First-principles data

formula; space group; system; method; remark; result
amorphous Ta2O5; -; Pt on Ta's site, mean over sites; r²SCAN; "the same calculation in HSE06 failed its lab check; a learned potential made the glass"; "transition level above valence band (0/-1) 0.95 eV; transition level above valence band (-1/-2) 2.30 eV; transition level above valence band (-2/-3) 2.12 eV; transition level above valence band (-3/-4) 3.43 eV; transition level above valence band (-1/-3) 2.21 eV"
La5GaTe8; No. 82; -; r2SCAN + spin-orbit coupling; The undoped crystal's own electrons and holes change the coefficient by 10 μV/K or more up to 10¹⁸ per cm³ at 900 K, and the second set's often at heavier doping and lower temperature too. Those values hang on the gap, and on giving electrons and holes the same relaxation time. r2SCAN usually makes a gap too narrow. HSE06 gives these bands a gap of 1.38 eV; undoped Seebeck coefficient (900 K) -27 μV/K
SnCaF4; No. 123; -; RPA@r2SCAN; -; formation energy -3.16 eV per atom
ScTiCoRu; No. 99; -; r²SCAN; -; mean interband ε2 from 800 to 2500 nm 28
LaZrTe3; C2/m; -; r2SCAN+rVV10; -; "elastic constant (C11) 86.6 GPa; elastic constant (C12) 27.8 GPa; elastic constant (C13) 27.9 GPa; elastic constant (C22) 86.6 GPa; elastic constant (C23) 37.6 GPa; elastic constant (C33) 80.9 GPa"
Sc11Nb3O24; P1; O vacancy, site 1a at 0.47 0.15 0.01; r2SCAN with HSE06 band edges; further charges may be stable; "unpaired electrons (charge +2) 0.00; unpaired electrons (charge +1) 1"
Zr3Sn2Se8; No. 12; -; r2SCAN+rVV10; -; "elastic constant (C44) 23.9 GPa; elastic constant (C55) 21.9 GPa; elastic constant (C66) 4.1 GPa; elastic constant (C15) 0.7 GPa; elastic constant (C25) 1.1 GPa; elastic constant (C35) -1.7 GPa"
CsBiO2; No. 15; at T = 300 K; r²SCAN; -; "median speed (heat carriers along the best direction) 1.6 km/s; median lifetime (heat carriers along the best direction) 8.9 ps"
R-3m As(0001) on Fm-3m SrF2(111); -; -; r2SCAN+rVV10; this method failed a lab check: work of separation; work of separation 0.235 J/m²
KSnAs; No. 186; -; r2SCAN+rVV10; without LO-TO splitting; highest zone-center phonon frequency 223 cm⁻¹
SrCaAgAu; No. 38; -; r²SCAN; -; "interband ε2 (3 eV) 5.0; interband ε2 (5 eV) 4.0"
La2SiO4(CN2); No. 14; negative charge carriers (e⁻); r2SCAN + spin-orbit coupling; The electrons are so heavy that they may hop rather than move in bands, which the calculation assumes; "Seebeck coefficient at 900 K (doping 1e+18 per cm³) -880 μV/K; Seebeck coefficient at 900 K (doping 1e+19 per cm³) -682 μV/K; Seebeck coefficient at 900 K (doping 1e+20 per cm³) -484 μV/K; Seebeck coefficient at 900 K (doping 1e+21 per cm³) -285 μV/K"
Ba3ZnAl4; No. 59; -; r²SCAN; -; "mean Bader basin volume (Ba) 32.0 Å³; mean Bader basin volume (Zn) 26.6 Å³; mean Bader basin volume (Al) 32.3 Å³"
monoclinic zirconium oxide; -; diffusion of interstitial ruthenium, q=+4, unpaired electrons: 2; RPA+ on HSE06's orbitals; this method missed its lab check; migration barrier (along [1 0 1]) 3.08 eV
BeAl4Te7(10-1) slab; No. 4; -; r²SCAN; may be polar; surface energy 0.41 J/m²
Hf2CuPd; No. 99; 1/1 superlattice; PBEsol+SOC; -; density of states within about 0.4 eV of the Fermi level 0.549 states/eV per atom
SrB2S4(010) slab; No. 14; terminated by S over B, from the bulk band edges; r²SCAN; -; surface ionization energy 5.74 eV
C2F4; P21/c; -; optB86b-vdW; -; formation energy -1.22 eV per atom
Mg4Te3S; No. 25; -; HSEsol; -; formation energy -1.13 eV per atom
Ca2Ni2O5; No. 123; +2.4% biaxial strain parallel to (110); PBEsol+DMFT; -; "largest lasting moment of a d shell in the paramagnet 0.540 μB; largest instantaneous moment of a d shell 1.359 μB"
La4PtBr5; P-1; -; r2SCAN+rVV10; -; "electron mass (at 5° from a) 0.42 m_e; electron mass (at 4° from the normal to the ab plane) 2.6 m_e; electron mass (at 7° from b) 7.0 m_e"
Zn2Sn2As3N; No. 5; O_{N}, chemical potentials set by the host's decomposition products; r2SCAN with HSE06 band edges; -; "formation energy with Fermi level at valence band top (charge +1) 0.49 eV; formation energy with Fermi level at valence band top (charge 0) 0.76 eV"
Pd4Al3Si; No. 146; -; r²SCAN; -; "shear modulus 74.3 GPa; Young's modulus 195 GPa; Poisson ratio 0.31; density 7.81 g/cm³; hydrostatic bulk modulus 170 GPa; universal anisotropy index 0.06"
Ba3Mg9Ag2; No. 71; -; r²SCAN; -; formation energy -0.05 eV per atom
monoclinic indium vanadate; No. 12; Ag_{In} (site 2 of 2), 1-in-4 replacement; r²SCAN; -; "lattice constant a 10.31 Å; lattice constant b 9.388 Å; lattice constant c 7.068 Å; mean distance from the doped site to its 6 nearest neighbours 2.168 Å; change in volume per atom -0.265 %"
CaCuGa6; No. 123; -; r²SCAN; -; states at the Fermi level 0.22 per eV per atom
AgCu2GaTe4; No. 121; -; r2SCAN+rVV10; -; "width of hyperbolic range 0.00 eV; mean interband ε2 from 800 to 2500 nm 13"
YGe (001) (Cmcm)/BP (110) (F-43m) interface; -; -; r2SCAN+rVV10; -; "shortest distance across 2.18 Å; interface dipole -2.32 eV"
Sr2MnHfO6; C2/m; -; r2SCAN+U; -; "rms displacement along one axis at 0 K (Sr) 0.040 Å; rms displacement along one axis at 0 K (Mn) 0.033 Å; rms displacement along one axis at 0 K (Hf) 0.026 Å; rms displacement along one axis at 0 K (O) 0.059 Å"
Cu2GeTe2.267S0.733; No. 44; statistically disordered mixed crystal; r2SCAN+rVV10; -; "mean nearest neighbour distances (Cu–Te) 2.55 Å; mean nearest neighbour distances (Cu–S) 2.29 Å; mean nearest neighbour distances (Ge–Te) 2.64 Å; mean nearest neighbour distances (Ge–S) 2.35 Å"
La3NOS2; No. 12; -; LDA; doubtful: it includes the strain energy of another functional's geometry; formation energy -2.53 eV per atom
CsRbAsH; No. 8; -; r2SCAN+rVV10; -; mean electron effective mass 0.29 electron masses